Q: What does MACE-MPA-0+D3(BJ) (machine-learned potential) give for rhombohedral magnesium indium selenide (MgIn₂Se₄) (#166)?
A: The volume of the conventional unit cell (hexagonal axes) is 572.5 Å³, the number of atoms in the cell is 21 and the volume per atom is 27.26 Å³.